crystal, space group, case, method, remark, max. power factor/τ (T = 300 K) [×10¹⁰ W/(m K² s)], max. power factor/τ (T = 600 K) [×10¹⁰ W/(m K² s)], max. power factor/τ (T = 900 K) [×10¹⁰ W/(m K² s)]
BaPt(SO4)2, #12, hole transport, r2SCAN+SOC, "The holes are so heavy that they may hop rather than move in bands, which the calculation assumes", 11, 12, 11